Simulation summary

Cr2Ru3Al(01-14) slab (P-3m1)
functional: DFT (r2SCAN)
workfunction: 4.33 eV